Calculated properties

| Compound | Symmetry | Theory | Result |
|---|---|---|---|
| Ti3VFe2 | No. 123 | r2SCAN meta-GGA | unit-cell volume 82.26 Å³; number of atoms in the cell 6; volume per atom 13.71 Å³ |
| MgZn2Ge3As6 | No. 5 | r2SCAN meta-GGA | unit cell volume 557.5 Å³; number of formula units Z 2 |
| BaAuIn5 | P4/mmm | DFT (PBEsol) | cell volume (7 atoms) 185.4 Å³; volume per atom 26.48 Å³ |
| A15 V3Au | Pm-3n | DFT (PBEsol) | unit cell volume (Z = 2) 111.2 Å³; volume per atom 13.89 Å³ |
| pyrite-type ZnSe2 | - | PET-OMAD-S (machine-learned potential) | unit cell volume 242.8 Å³; number of formula units Z 4 |
| cubic perovskite KBiO3 | Pm-3m | PET-OMAD-S (machine-learned potential) | unit-cell volume 74.68 Å³; number of formula units Z 1; volume per atom 14.94 Å³ |
| ScPt5P | No. 123 | r2SCAN meta-GGA | unit cell volume 108.8 Å³; number of atoms in the cell 7 |
| SrCoZn6 | No. 123 | HSE06 hybrid DFT | unit cell volume 154.6 Å³; number of formula units Z 1 |
| Tl3Bi2Mn2Cl13 | P1 | r2SCAN meta-GGA | cell volume 614.4 Å³; number of formula units Z 1 |
| LiCa2AlSe4 | No. 82 | r2SCAN meta-GGA | unit cell volume 459.3 Å³; number of formula units Z 2; volume per atom 28.71 Å³ |
| Ni3Be4 | No. 148 | r2SCAN meta-GGA | unit-cell volume (hexagonal axes, 42 atoms) 361.6 Å³ |
| CaMg9Au2 | No. 141 | r2SCAN meta-GGA | unit cell volume (48 atoms) 1064 Å³ |
| TiZnIn2 | P4/mmm | WC | cell volume V (4 atoms) 73.08 Å³ |
| AgBiO2 | No. 166 | vdW-DF-cx | volume of the conventional unit cell (hexagonal axes, 12 atoms) 183.3 Å³ |
| Heusler Cu2ZrAl | No. 225 | r2SCAN meta-GGA | unit-cell volume 238.7 Å³; number of atoms in the cell 16 |
| HfTi3NbN5 | No. 107 | r2SCAN meta-GGA | volume of the conventional unit cell (20 atoms) 205.3 Å³ |
| Sr4Hf3ZrO12 | No. 83 | DFT (PBE) | unit cell volume 280.3 Å³; number of formula units Z 1 |
| MnFeO3(OH) | No. 7 | r2SCAN+rVV10 | volume of the conventional unit cell 118.9 Å³; number of formula units Z 2; volume per atom 8.490 Å³ |
| Re2AlGaSi2 | No. 11 | PET-OMAD-S (machine-learned potential) | cell volume 161.8 Å³; number of formula units Z 2; volume per atom 13.49 Å³ |
| Sr3CaCu2 | No. 123 | SevenNet-0 (machine-learned potential) | unit cell volume 200.1 Å³; number of formula units Z 1 |
| Sr7Pb3N2 | No. 53 | r2SCAN meta-GGA | volume of the conventional unit cell (48 atoms) 1426 Å³ |
| sarcopside-type Ni3(PO4)2 | - | r2SCAN+U | unit cell volume (Z = 2) 277.7 Å³; volume per atom 10.68 Å³ |
| Hf3O | No. 167 | HSE06 hybrid DFT | volume of the unit cell (hexagonal axes, 24 atoms) 414.2 Å³ |
| LuPdAg2 | No. 123 | DFT (PBEsol) | volume of the conventional unit cell 72.12 Å³; number of atoms in the cell 4; volume per atom 18.03 Å³ |
| KB2F7 | C2 | r2SCAN+rVV10 | cell volume V 251.0 Å³; number of atoms in the cell 20; volume per atom 12.55 Å³ |
| ThZrTe2 | No. 123 | r2SCAN+rVV10 | unit cell volume 102.1 Å³; number of atoms in the cell 4 |
| Sn4RuP4 | P1 | PET-OMat-S (machine-learned potential) | conventional cell volume 203.1 Å³; number of formula units Z 1 |
| Sr3Mg4Ge4 | No. 71 | r2SCAN+rVV10 | unit cell volume (Z = 2) 527.8 Å³ |
| Tl3NS3 | No. 160 | PET-MAD-S 1.6 (machine-learned potential) | unit-cell volume (hexagonal axes, 21 atoms) 513.6 Å³ |
| antifluorite K2O | - | HSEsol | unit cell volume (12 atoms) 249.5 Å³ |
| MnCrIr2 | No. 10 | DFT (PBEsol) | conventional cell volume 99.52 Å³; number of atoms in the cell 8 |
| C15H14N2O6 | No. 2 | r2SCAN+rVV10 | unit cell volume (74 atoms) 643.8 Å³ |